Compound  Space group  Functional  Remark  Result
Cd1 Fe2 Te4  Pc  DFT-r2SCAN  -  total magnetic moment 0.00 μB per formula unit
Ni5 Y1  P6/mmm  DFT-PBEsol  -  net magnetisation 1.34 μB per formula unit
Co2ZnAl3  P4/mmm  DFT-HSE06  other calculations of this phase find no net moment  net magnetisation 1.35 μB per formula unit
L21 CrFe<sub>2</sub>Al  -  DFT-PBEsol  other calculations of this phase find no net moment  net moment 0.94 μB/formula unit